Crystal  Space group  Theory  Remark  Magnetic moment [μB per formula unit]
Pd$_{13}$Li$_{2}$  P$\bar{1}$  DFT-r2SCAN  -  3.9
Co$_{3}$Fe$_{2}$Mn  P$\bar{3}$m1  DFT-r2SCAN  -  14.00
ZnNiCo$_{2}$N  P4/mmm  DFT-PBEsol  -  1.21
Ge5Te6  R-3m  DFT-HSE06  -  0.00
GaCoFeV  F$\bar{4}$3m  DFT-r2SCAN  doubtful; other calculations of this phase find no net moment  1.08
CoFeHf$_{2}$  P4/mmm  DFT-PBEsol  -  0.73
In$_{2}$CsSb$_{2}$  P$\bar{3}$m1  r2SCAN+rVV10  -  0.00
PbMnO$_{4}$B  Pnma  DFT-PBEsol  -  0.00
ScLaSe$_{3}$  Cmcm  r2SCAN+D4  -  0.00
InBiSrBaO$_{6}$  P2$_{1}$  DFT-r2SCAN  -  0.00
Rb2NaSmCl6  Fm-3m  SCAN+rVV10  another spin order may be lower  5.0
WMnNaCl$_{6}$  P312  r2SCAN+U  -  0.00
ReScC$_{2}$  R3m  DFT-r2SCAN  -  0.00
cubic perovskite HfEuO$_{3}$  -  DFT-PBE  -  7.0
CoOs$_{2}$Ge  F$\bar{4}$3m  PBEsol+SOC  another spin order may be lower  1.67
AlCrIr$_{2}$  P4/mmm  DFT-r2SCAN  -  0.00
NaSc5Ir4Ag2  P4/nmm  DFT-r2SCAN  -  0.00
Ni$_{8}$NaK$_{15}$O$_{16}$  Cm  r2SCAN+U  -  0.00
GdMnO3  Pnma  DFT-r2SCAN  not the ground state  11.0
InZnCl$_{3}$  R3m  DFT-r2SCAN  -  0.00
Bi$_{2}$YLiNaCs  Pbcm  DFT-r2SCAN  -  0.00
Ba3MgSn3  C2/m  DFT-r2SCAN  -  0.00
Hf3MoC4  R-3m  DFT-r2SCAN  -  0.00
Ni$_{3}$Ta$_{2}$Si  P6$_{3}$/mmc  DFT-PBE  -  0.00